r2SCAN+rVV10 predicts that Sc5GeTe4 [C2/m] has a unit cell volume of 487.6 Å³ and a number of formula units Z of 2.